DFT results

Cs2NbIBr5 in No. 107 was studied in HSE, where its calculated energy gap equals 1.20 eV.
Within HSE, a (100)-oriented slab of CaRuSn (slab thickness of about 9 Å, indexed in the ordered cell, Ca atoms nearest the surface replaced with Sr) is found to have a calculated energy gap of 0.00 eV.
ordered Ti0.5Zr0.5SnP in No. 99 was studied in HSE, where its calculated energy gap equals 0.00 eV.
C8H8Cl2CoN2S2 in No. 15 was studied in HSE, where its calculated energy gap equals 2.93 eV.
Within r²SCAN, TiTa2Pd in P4mm is found to have a calculated energy gap of 0.00 eV.
MnIrZn4 in No. 12 (uniaxially strained by +1.5% along [100]) was studied in r²SCAN, where its calculated energy gap equals 0.00 eV.
IrC3O3Cl in No. 28 was studied in HSE, where its calculated energy gap equals 1.45 eV.
Within r²SCAN, Hf2RuGe2 in No. 127 is found to have a calculated energy gap of 0.00 eV.
Tl2MnHf2S6 in No. 12 was studied in r²SCAN, where its calculated energy gap equals 1.48 eV.
Within HSE, ilmenite-type ZnGeO3 in R-3 is found to have a calculated energy gap of 4.42 eV.
Tl2CdGeTe4 in No. 121 was studied in HSEsol, where its calculated energy gap equals 0.60 eV.
Within r2SCAN+rVV10, C14H9ClN2O2S in P-1 is found to have a calculated energy gap of 2.24 eV.
Within r²SCAN, SrLa2HfO6 in No. 148 is found to have a calculated energy gap of 4.62 eV.
ZnGa2SeTe3 in C2 was studied in GGA-PBEsol, where its calculated energy gap equals 0.96 eV.
Ti2Si in I4/mcm was studied in HSE03, where its calculated energy gap equals 0.00 eV.
Within r2SCAN+rVV10, MnPd15Se32 in No. 1 is found to have a calculated energy gap of 0.00 eV.